{"compound": "monoclinic PtZn4", "space_group": "Cm, No. 8", "method": "r²SCAN", "volume of the conventional unit cell (Z = 10) [Å³]": 734.5, "volume per atom [Å³]": 14.69}
{"compound": "HoSb2O4I", "space_group": "P4/mmm", "method": "r²SCAN", "volume of the conventional unit cell (8 atoms) [Å³]": 138.1}
{"compound": "V2NP", "space_group": "P63/mmc", "method": "TPSS", "volume of the conventional unit cell [Å³]": 87.46, "number of formula units Z": 2}
{"compound": "cubic VCoSi", "space_group": "F-43m, No. 216", "method": "PET-OMat-S (machine-learned potential)", "volume of the conventional unit cell [Å³]": 159.3, "number of formula units Z": 4}
{"compound": "orthorhombic SnSi3O8", "space_group": "Pmmm, No. 47", "method": "GGA-PBE", "volume of the conventional unit cell [Å³]": 110.8, "number of atoms in the cell": 12}
{"compound": "SrN2", "space_group": "I4/mmm", "method": "r2SCAN+D3(BJ)", "volume of the conventional unit cell (6 atoms) [Å³]": 89.55}
{"compound": "tetragonal Mn2VS4", "space_group": "P4122, No. 91", "method": "r2SCAN+rVV10", "volume of the conventional unit cell (Z = 4) [Å³]": 519.4}
{"compound": "cubic CrAu3", "space_group": "Pm-3m, No. 221", "method": "GGA-PBEsol", "volume of the conventional unit cell [Å³]": 66.05, "number of formula units Z": 1}
{"compound": "tetragonal Co7Pd", "space_group": "P4/mmm, No. 123", "method": "r²SCAN", "volume of the conventional unit cell (Z = 1) [Å³]": 92.24, "volume per atom [Å³]": 11.53}
{"compound": "K2Sb3S6", "space_group": "C2/m", "method": "r2SCAN+rVV10", "volume of the conventional unit cell [Å³]": 594.9, "number of formula units Z": 2}
{"compound": "tetragonal W4NS", "space_group": "I-4m2, No. 119", "method": "AM05", "volume of the conventional unit cell (12 atoms) [Å³]": 163.6}
{"compound": "orthorhombic Co2Sn3Pb", "space_group": "Fmm2, No. 42", "method": "r²SCAN", "volume of the conventional unit cell [Å³]": 448.1, "number of atoms in the cell": 24, "volume per atom [Å³]": 18.67}
{"compound": "orthorhombic CaReB4", "space_group": "Cmmm, No. 65", "method": "r²SCAN", "volume of the conventional unit cell [Å³]": 247.7, "number of atoms in the cell": 24}
{"compound": "monoclinic La4Al4SeS", "space_group": "C2/m, No. 12", "method": "SevenNet-l3i5 (machine-learned potential)", "volume of the conventional unit cell [Å³]": 526.2, "number of formula units Z": 2}
{"compound": "cubic V4SiS8", "space_group": "F-43m, No. 216", "method": "GGA-PBEsol", "volume of the conventional unit cell (Z = 4) [Å³]": 842.5}
{"compound": "cubic Cs2AgBiF6", "space_group": "Fm-3m, No. 225", "method": "r²SCAN", "volume of the conventional unit cell [Å³]": 819.6, "number of formula units Z": 4, "volume per atom [Å³]": 20.49}